We ran r2SCAN+rVV10 on tetragonal NaTl2VSe4 (I-42m) and found that its cell volume per atom is 28.9 Å³ per atom. We ran DFT-PBE on rhombohedral La6Al2As7 (R-3) and found that its crystal density is 5.62 g/cc, its energy relative to competing phases is 28 meV/atom, its E_coh per atom is 4.83 eV/atom and its total DOS at the Fermi energy is 0.22 per eV per atom. We ran PBEsol+DMFT at 600 K with U = 5.8 eV, paramagnetic on scacchite (MnCl2) (u: 5.8, double counting: following, kelvin: 600) and found that its paramagnetic DMFT band gap is 5.3 eV, its largest long-lived local moment along one axis in paramagnetic DMFT is 4.9 Bohr magnetons and its largest DMFT instantaneous local moment m_inst along the spin quantisation axis is 4.88 Bohr magnetons. We ran DFT-PBEsol on B1 ZrC ([110]–[001] shear strain: +2.25%) and found that its electron-phonon resistivity at 300 K is 16.2 μΩ cm. Experiment gives unstrained ZrC (Fm-3m) a resistivity of 68 μΩ cm. We ran DFT (LDA) on tetragonal InAl2PAs2 (I-4m2) (remark: doubtful: it includes the strain energy of another functional's geometry) and found that its ΔEf is -0.42 eV/atom. We ran DD-r2SCANH with spin-orbit coupling on triclinic Bi4O7 (P-1) and found that its DD-r2SCANH minimum direct gap minus fundamental gap is 0.11 eV. We ran DFT-r2SCAN on orthorhombic Tl2Cu2ZrTe4 (C222) (spin polarisation off) and found that its crystal density is 6.97 g/cc and its E_coh per atom is 3.48 eV/atom. We ran PBE+D3(BJ) on a 2D sheet of hexagonal GaS (P-6m2) (4-layer slab) and found that its cleaving energy is 0.31 J m-2. When orthorhombic PbHfO3 (Pnma) is calculated with DFT-r2SCAN, the crystal density is 9.62 g/cc, the energy relative to competing phases is 112 meV/atom and the E_coh per atom is 6.21 eV/atom. We ran RPBE on δ′-NbN (P63/mmc) and found that its calculated band gap Eg is 0.00 eV. In the lab, NbN (phase not stated) shows a band gap of 0 eV (a metal, no gap). We ran AM05 on cubic GaAs and found that its calculated band gap Eg is 0.37 eV. When it is measured, the band gap is 1.43 eV (zincblende). When CuAu-ordered GaAlAs2 (P-4m2) (uniaxial [001] strain of -1.2%) is calculated with DFT-PBEsol, the calculated direct gap Eg,dir is 1.004 eV. We ran DFT-PBEsol on rhombohedral InScAl2N4 (R-3m) (cell parameters taken from YScAl2N4) (remark: without LO-TO splitting) and found that its highest Γ-point phonon frequency is 686 1/cm. When orthorhombic AlB5N6 (Amm2) is calculated with r2SCAN+D3(BJ) (remark: doubtful: it includes the strain energy of another functional's geometry), the ΔEf is -1.17 eV/atom. When orthorhombic ZrZn2Al2 (Cmmm) is calculated with DFT-r2SCAN, the ΔEf is -0.38 eV/atom. We ran DFT-PBEsol on cubic Mg4Ag4BiSb3 (P-43m) and found that its cell volume per atom is 23.0 Å³ per atom.